formula  space group  system  functional  result  experiment
ordered AlP0.4As0.4Sb0.2  Imm2, #44  -  AM05  calculated smallest direct gap 0.604 eV  -
PtBi2SnO6  R3, #146  cell parameters taken from PtIn2SnO6  DFT-r2SCAN  density of states within about 0.2 eV of the Fermi level 0.383 states/eV per atom  -
CaPdGa2Ge  I4mm, #107  (100) facet, 6.2-Å-thick slab  DFT-HSE06  calculated band gap 0.00 eV  -
Rb2SCl4  I4/mmm, #139  -  DFT-PBEsol  shear modulus (Hill average) 7.13 GPa; Young's modulus (Hill average) 17.96 GPa; elastic constant C11 20.47 GPa; elastic constant C12 6.84 GPa; elastic constant C13 8.71 GPa  -
CaLaAgS3  Cmcm, #63  -  DFT-r2SCAN  elastic constant (C44) 1.8 GPa; elastic constant (C55) 25.1 GPa; elastic constant (C66) 24.8 GPa  -
BaMn2O3  Immm  (011) surface, ending in half a plane of Ba over O, from the bulk band edges  r2SCAN+U  surface electron affinity 0.48 eV  -
α-SnSe  Pnma, #62  -  GW (G0W0 from r2SCAN)  calculated band gap 1.31 eV  band gap 0.9 eV (Pnma, indirect)
ordered Ba0.0625Ca0.9375GeO3  Cm, #8  (22-1) facet  DFT-r2SCAN  surface energy 1.30 J/m²  -